First-principles data

1. LaNiBi intermetallic (F-43m, cubic), at 300 kelvin: r²SCAN lattice thermal conductivity κ_L 3.4 W/mK, isotope-pure lattice thermal conductivity (LTC) 3.4 W/mK, lattice thermal conductivity including grain-boundary scattering (100 nm grains) 2.8 W/mK, phonon thermal diffusivity 2.1 mm²/s, isochoric heat capacity Cv 1.61 MJ/(m³ K), heat-capacity-weighted relative anharmonic linewidth (% of phonon frequency) 2.0
2. 6H-SiC (P63mc), at 600 K: r²SCAN lattice contribution to the thermal conductivity parallel to a 160 W/mK, κ_L,b 160 W/mK, c-axis phonon thermal conductivity k_ph 100 W/mK
3. MnAl2TeO8 (Cmmm), at 300 K: r2SCAN+U lattice thermal conductivity κ_L 37 W/mK, isotope-pure lattice thermal conductivity (LTC) 37 W/mK, lattice thermal conductivity including grain-boundary scattering (100 nm grains) 19 W/mK, phonon thermal diffusivity 13 mm²/s, isochoric heat capacity Cv 2.88 MJ/(m³ K), heat-capacity-weighted relative anharmonic linewidth (% of phonon frequency) 0.71
4. Na2LiIrO4 (sodium lithium iridium oxide) (P2/m, monoclinic), at 600 kelvin: r²SCAN lattice thermal conductivity κ_L 3.4 W/mK, isotope-pure lattice thermal conductivity (LTC) 3.4 W/mK, lattice thermal conductivity including grain-boundary scattering (100 nm grains) 3.0 W/mK, phonon thermal diffusivity 0.92 mm²/s, isochoric heat capacity Cv 3.66 MJ/(m³ K), heat-capacity-weighted relative anharmonic linewidth (% of phonon frequency) 7.4
5. ScGeSbO6 (P4_2nm, tetragonal), at 300 kelvin: r²SCAN lattice thermal conductivity κ_L 20 W/mK, isotope-pure lattice thermal conductivity (LTC) 21 W/mK, lattice thermal conductivity including grain-boundary scattering (100 nm grains) 11 W/mK, phonon thermal diffusivity 7.4 mm²/s, isochoric heat capacity Cv 2.73 MJ/(m³ K), heat-capacity-weighted relative anharmonic linewidth (% of phonon frequency) 1.1
6. BaMg3P4O14 (P2_1/c, monoclinic), at 600 kelvin: r²SCAN lattice contribution to the thermal conductivity parallel to a 1.9 W/mK, κ_L,b 1.5 W/mK, c-axis phonon thermal conductivity k_ph 2.0 W/mK
7. CoGeB2O6 (R-3, rhombohedral), at 600 kelvin: r2SCAN+U lattice contribution to the thermal conductivity parallel to a 10 W/mK, κ_L,b 10 W/mK, c-axis phonon thermal conductivity k_ph 7.1 W/mK
8. Hf2TiO6 (P42/mnm), at 300 K: r²SCAN lattice contribution to the thermal conductivity parallel to a 7.0 W/mK, κ_L,b 7.0 W/mK, c-axis phonon thermal conductivity k_ph 8.2 W/mK
9. Fe3Ge (iron germanide) (Pm-3m, cubic), at 600 kelvin: r²SCAN (remark: metallic, and in good metals electrons carry most of the heat; by PBEsol, their part is 31 W/(m K) at 300 K; the lattice part leaves out scattering by electrons, so may be too high) lattice thermal conductivity κ_L 6.6 W/mK, isotope-pure lattice thermal conductivity (LTC) 6.7 W/mK, lattice thermal conductivity including grain-boundary scattering (100 nm grains) 6.1 W/mK, phonon thermal diffusivity 2.0 mm²/s, isochoric heat capacity Cv 3.30 MJ/(m³ K), heat-capacity-weighted relative anharmonic linewidth (% of phonon frequency) 2.1
10. MnPSe3 (R-3, rhombohedral), at 600 kelvin: r2SCAN+rVV10 lattice contribution to the thermal conductivity parallel to a 2.0 W/mK, κ_L,b 2.0 W/mK, c-axis phonon thermal conductivity k_ph 0.49 W/mK
11. CuZnW2O8 (P1), at 300 K: r²SCAN lattice thermal conductivity κ_L 4.4 W/mK, isotope-pure lattice thermal conductivity (LTC) 4.4 W/mK, lattice thermal conductivity including grain-boundary scattering (100 nm grains) 3.2 W/mK, phonon thermal diffusivity 1.6 mm²/s, isochoric heat capacity Cv 2.80 MJ/(m³ K), heat-capacity-weighted relative anharmonic linewidth (% of phonon frequency) 2.3
12. Zr3Pd4Bi4 intermetallic (I-42m, tetragonal), at 300 kelvin: r²SCAN lattice thermal conductivity κ_L 6.3 W/mK, isotope-pure lattice thermal conductivity (LTC) 6.3 W/mK, lattice thermal conductivity including grain-boundary scattering (100 nm grains) 2.7 W/mK, phonon thermal diffusivity 3.8 mm²/s, isochoric heat capacity Cv 1.64 MJ/(m³ K), heat-capacity-weighted relative anharmonic linewidth (% of phonon frequency) 0.70
13. 3R-FeCuO2, at 600 kelvin: r2SCAN+U lattice contribution to the thermal conductivity parallel to a 7.1 W/mK, κ_L,b 7.1 W/mK, c-axis phonon thermal conductivity k_ph 14 W/mK
14. GaSi3C3N (Pm), at 600 K: r²SCAN lattice thermal conductivity κ_L 58 W/mK, isotope-pure lattice thermal conductivity (LTC) 60 W/mK, lattice thermal conductivity including grain-boundary scattering (100 nm grains) 25 W/mK, phonon thermal diffusivity 17 mm²/s, isochoric heat capacity Cv 3.34 MJ/(m³ K), heat-capacity-weighted relative anharmonic linewidth (% of phonon frequency) 0.54
15. perovskite VTmO3, at 300 kelvin: r2SCAN+U lattice thermal conductivity κ_L 6.1 W/mK, isotope-pure lattice thermal conductivity (LTC) 6.1 W/mK, lattice thermal conductivity including grain-boundary scattering (100 nm grains) 3.9 W/mK, phonon thermal diffusivity 2.1 mm²/s, isochoric heat capacity Cv 2.96 MJ/(m³ K), heat-capacity-weighted relative anharmonic linewidth (% of phonon frequency) 2.0
16. ordered WSe0.5S1.5 (P-6m2, hexagonal), at 300 kelvin: r2SCAN+rVV10 lattice contribution to the thermal conductivity parallel to a 150 W/mK, κ_L,b 150 W/mK, c-axis phonon thermal conductivity k_ph 1.3 W/mK